Simulation summary

- CuCo$_2$Sn in #123: GGA-PBEsol volume of the conventional unit cell 50.57 Å³, number of formula units Z 1, volume per atom 12.64 Å³
- CsCoBr$_3$ in #194: r2SCAN+rVV10 volume of the conventional unit cell 301.7 Å³, number of atoms in the cell 10
- Rh$_2$Ni$_3$ in #139: revTPSS (remark: doubtful) volume of the conventional unit cell 118.4 Å³, number of formula units Z 2
- InGa3As2Sb2 in Amm2: r²SCAN volume of the conventional unit cell 436.0 Å³, number of formula units Z 2
- AgCdAlTe3 in Cm: PET-OMat-S+D3(BJ) (machine-learned potential) volume of the conventional unit cell (12 atoms) 379.2 Å³
- Mg$_{17}$GaAl$_{11}$ in #8: r²SCAN volume of the conventional unit cell (Z = 2) 1141 Å³, volume per atom 19.67 Å³
- Pd5In2Ge in Pbam: r²SCAN volume of the conventional unit cell 258.8 Å³, number of formula units Z 2
- TaRu$_3$ in #221: DFT-LDA volume of the conventional unit cell (Z = 1) 55.94 Å³
- W$_2$GaC in #194: MS1 volume of the conventional unit cell 104.9 Å³, number of formula units Z 2, volume per atom 13.11 Å³
- Mg$_4$NSbCl$_2$ in #119: SevenNet-0 (machine-learned potential) volume of the conventional unit cell 331.2 Å³, number of atoms in the cell 16, volume per atom 20.70 Å³
- ZnSnAsSb in #160: PET-MAD-S 1.6 (machine-learned potential) volume of the conventional unit cell (hexagonal axes, Z = 3) 339.0 Å³
- CuSn2Sb3 in Cm: r2SCAN+rVV10 volume of the conventional unit cell 330.0 Å³, number of formula units Z 2, volume per atom 27.50 Å³